First-principles data

Q: What does r²SCAN give for Na2GeTeO6 (space group P-31c, No. 163)?
A: The m_e* (DOS) is 0.48 mₑ, the CB effective density of states at room temperature is 8.4e+18 per cm³, the energy separation to the next conduction band is 0.57 eV, the hole effective mass is 20 mₑ, the density of states effective mass of holes is 32 mₑ and the valence-band effective DOS at room temperature is 4.6e+21 per cm³.

Task: estimate the r2SCAN+rVV10 result for Sn2SeI2 (space group R-3m).
Answer: m_e* (DOS) 0.29 mₑ, CB effective density of states at room temperature 3.8e+18 per cm³, energy separation to the next conduction band 0.73 eV, hole effective mass 0.26 mₑ, density of states effective mass of holes 0.26 mₑ and valence-band effective DOS at room temperature 3.2e+18 per cm³